formula; symmetry; system; experimental value; theory; remark; result
CsPt2Se3 (cesium platinum selenide); R-3m; at 300 K; -; r²SCAN+rVV10; -; "grain-interior phonon thermal conductivity parallel to a at 100 nm grain size 2.5 W/m·K; lattice thermal conductivity κL of an individual 100 nm crystallite along the b axis 2.5 W/m·K; c-axis κph within one 100 nm crystallite 0.39 W/m·K"
NaLaMgH6; P3; -; -; r²SCAN shifted to the HSE06 gap; -; "real part of the refractive index at 589 nm with the electric field perpendicular to c 2.17; refractive index for 589 nm light polarised parallel to the c-axis 2.20"
Tl3UCl6; P21/c; -; -; r²SCAN+U; -; "per-atom electron population of the occupied Tl(6s) states 1.9; occupied Tl 6s band centre relative to the VBM -5.31 eV; per-atom electron population of the occupied Tl(6p) states 0.7; per-atom electron population of the occupied U(6d) states 1.6; per-atom electron population of the occupied U(5f) states 3.2; occupied U 5f band centre relative to the VBM -0.08 eV"
AuSn(10-11)/GaAs(110) junction; -; -; -; r²SCAN+rVV10; -; "shortest distance across the interface 2.49 Å; interface dipole potential -0.07 eV"
Zn5O10P2; I-42d; (100) surface; -; r²SCAN+rVV10; -; surface formation energy 1.37 J/m^2
Sr2NBr; P6_3/mmc; -; -; r²SCAN+rVV10; -; "nearest-neighbour Sr–N distance 2.62 Å; nearest-neighbour Sr–Br distance 3.24 Å"
SrGeTeO6; P312; (11-20) surface, terminated by 2 O over O; -; r²SCAN; -; surface formation energy 1.26 J/m^2
Ti2Ni3As4 (titanium nickel arsenide); Pm; -; -; r²SCAN+rVV10; -; "density ρ 7.29 g/cm3; E_compound − E_competing phases 23 meV atom⁻¹; atomisation energy per atom 4.75 eV/atom; Fermi-level density of states 0.53 per eV per atom"
intermetallic Sc2ZrGa2; -; (101)-oriented slab, about 12 Å thick (on the ordered crystal's own axes), with Al for the outermost Ga; -; HISS; -; WF 3.51 eV
monolayer MoTeSe stacked on monolayer MgAl2Se4; -; -; -; r²SCAN+rVV10 with HSE06 band edges; this method failed a lab check: barrier for holes; valence band offset Ev(MgAl2Se4) − Ev(MoTeSe) 0.357 eV
intermetallic CaMgRh; P-62m; -; -; r²SCAN; -; "Drude plasma frequency 3.15 eV; vF,rms 4.37 ×10⁵ m/s; ρ0 × λ 22.9 ×10⁻¹⁶ Ω m²; smallest intraband plasma frequency 3.12 eV; ħω_p (max) 3.19 eV; ρλ along the most favorable axis 22.6 ×10⁻¹⁶ Ω m²"
Cs2Cu2ThS4 (cesium copper thorium sulfide); C2/m; -; -; HSE; -; theoretical E_gap 2.10 eV
intermetallic Ni2CoAl3; P4/mmm; -; -; GGA-PBEsol; -; volume per atom 11.6 Å³/atom
ordered TiPTe0.5Se0.5; Imm2; -; -; PET-OMat-S (machine-learned potential); -; formation energy -0.77 eV/atom
MgZn2Te3 (magnesium zinc telluride); Cc; missing Te atom, site 4a at 0.37 0.24 0.63, in the growth that favours it most; -; r²SCAN+rVV10 with HSE06 band edges; further charges may be stable; formation energy for EF in the middle of the band gap 2.64 eV
CdCuAgSiTe4; I-4; -0.8% biaxial strain in the (001) plane; -; mTASK; -; theoretical E_gap 1.29 eV
intermetallic Sr5CaAg6; Immm; -; -; r²SCAN; -; "avg. Bader vol. (Sr) 21.3 Å³; avg. Bader vol. (Ca) 15.9 Å³; avg. Bader vol. (Ag) 37.3 Å³"
MgPtAs (magnesium platinum arsenide); F-43m; -; -; r²SCAN; -; "unscreened free-carrier plasma energy ħω_p 5.94 eV; lowest plasmon frequency 16.78 eV; localized surface plasmon resonance quality factor −ε1/ε2 at 633 nm 0.26; absorptance averaged over the solar spectrum in the opaque limit 46 %; T_lum (film thickness 10 nm) 53 %; interband ε2 averaged over 800–2500 nm 7.4"
TiCrAg; P4/nmm; -; -; r²SCAN; -; "interband ε2 at 3 eV 15; interband ε2 at 5 eV 8.3"
InSbS4; P2/m; -; -; r²SCAN+rVV10; -; "phonon contribution to the Helmholtz free energy (T = 50 K) 38 meV atom⁻¹; phonon contribution to the Helmholtz free energy (T = 100 K) 34 meV atom⁻¹; phonon contribution to the Helmholtz free energy (T = 200 K) 18 meV atom⁻¹; phonon contribution to the Helmholtz free energy (T = 298 K) -8 meV atom⁻¹; phonon contribution to the Helmholtz free energy (T = 600 K) -130 meV atom⁻¹; phonon contribution to the Helmholtz free energy (T = 1000 K) -351 meV atom⁻¹"
Li2SrPuO6 (lithium strontium plutonium oxide); R-3; -; -; r²SCAN; -; volume per atom 13.7 Å³/atom
HP-Bi2O3; P31c; -; Bi2O3 (monoclinic, P21/c): refractive index 2.45 (at 589 nm, only one index listed); GGA-PBEsol; -; "lowest zone-center optical phonon frequency (negative if imaginary) 41.95 1/cm; relative permittivity εr (electronic contribution, averaged over directions) 7.755; orientationally averaged refractive index in the long-wavelength limit 2.785; refractive index difference ne − no 0.013"
Sr2SiSe2S2; P21/m; -; -; r²SCAN+rVV10; -; theoretical smallest direct gap 3.07 eV
crystalline NbTaN2 gate on amorphous HfO2, interfacial oxygen 4.5 nm⁻²; -; -; -; r²SCAN with HSE06 band edges; "a learned potential made the glass; doubtful"; p-type barrier height 3.305 eV
Rb2NaP (rubidium sodium phosphide); P6_3/mmc; -; -; r²SCAN+rVV10; -; "per-axis rms displacement of Rb atoms from equilibrium at 298 K 0.165 Å; per-axis rms displacement of Na atoms from equilibrium at 298 K 0.167 Å; per-axis rms displacement of P atoms from equilibrium at 298 K 0.134 Å"
intermetallic ScHfRu2; Fm-3m; -; -; r²SCAN; -; "interband ε2 at 3 eV 15; interband ε2 at 5 eV 17"
intermetallic CrCo2Zn; P4/mmm; -; -; r²SCAN; -; "magnitude of the Co quadrupole coupling constant 24.5 MHz; max. NQR freq. (Co) 5.25 MHz; Vzz at the Zn nucleus -1.79 ×10²¹ V/m²; asymmetry parameter of the electric field gradient at Zn 0.08; magnitude of the Zn quadrupole coupling constant 5.27 MHz; max. NQR freq. (Zn) 1.58 MHz"
1T-TiTe2; P-3m1; Sn substituting for Te, 1 in 18; -; DFT-LDA; -; density of states N(E) averaged over approximately EF ± 0.4 eV 0.633 states/eV per atom
K2MgS2 (potassium magnesium sulfide); Ibam; -; -; r²SCAN+rVV10; -; "hole mass parallel to the c-axis 1.3 mₑ; hole eff. mass (b direction) 2.5 mₑ; m*h,a 15 mₑ"
ScPtSi2 (scandium platinum silicide); Pnma; -; -; r²SCAN; -; "density ρ 7.25 g/cm3; E_compound − E_competing phases 50 meV atom⁻¹; atomisation energy per atom 5.66 eV/atom; Fermi-level density of states 0.37 per eV per atom"
intermetallic BaRh2In; P6_3/mmc; -; -; r²SCAN; -; "reflectance at 450 nm 45 %; reflectance at 550 nm 48 %; reflectance at 633 nm 43 %; reflectance at 650 nm 43 %"
PrH2(111)/TiO2(101) [I4_1/amd] junction; -; -; -; r²SCAN+rVV10; -; "shortest distance across the interface 2.05 Å; interface dipole potential -2.03 eV"